Simulation summary

compound  symmetry  theory  result
Fm-3m cobalt disilicide (111) with a P6_3/mmc lanthanum (0001) overlayer, coincidence cell 2  -  r²SCAN+rVV10  separation work 3.74 J/m2; shortest interatomic distance across the interface 2.94 Å; ΔΦ (La relative to CoSi2) -1.87 eV
LuTa7O19  P-6c2  r²SCAN  shear modulus 60 GPa; E-modulus 163 GPa
LaMn2GeN  Cmcm  r²SCAN  shear modulus 66.8 GPa; E-modulus 163 GPa; Poisson's coefficient ν 0.22; density 6.69 g/cm³; modulus of hydrostatic compression 95.9 GPa; universal anisotropy factor A_U 0.09
Zn2In2O5  R3m  r²SCAN+D3(BJ)-ATM  E_form -1.7 eV per atom